DFT results

CaAl$_{2}$Ge$_{2}$ (#164), electrons
functional: HSE06 + spin-orbit coupling
Seebeck coefficient at 300 K and a carrier concentration of 1e+18 cm⁻³: -65 uV/K
Seebeck coefficient at 300 K and a carrier concentration of 1e+19 cm⁻³: -71 uV/K
Seebeck coefficient at 300 K and a carrier concentration of 1e+20 cm⁻³: -82 uV/K
Seebeck coefficient at 300 K and a carrier concentration of 1e+21 cm⁻³: -28 uV/K

Mn$_{3}$Zn (#63)
functional: LDA
net magnetization after relaxing the spin orientations: 0.00 T
energy gain of the most stable spin configuration, collinear or otherwise, over ferromagnetic alignment: 224 meV per magnetic atom